Computed values

formula, symmetry, method, result
tetragonal Mg3Pd2Pt, "P4/mmm, No. 123", r2SCAN+SOC, unit cell volume (Z = 1) 93.36 Å³; volume per atom 15.56 Å³
NaLi3Be2Te4, Cm, hybrid DFT (HSE06), unit cell volume 459.9 Å³; number of atoms in the cell 20
tetragonal AlAu2LaSn, "P4/nmm, No. 129", DFT (r2SCAN), unit cell volume 225.0 Å³; number of atoms in the cell 10; volume per atom 22.50 Å³
VPd2Zn, Cmmm, HSEsol, unit cell volume 108.0 Å³; number of atoms in the cell 8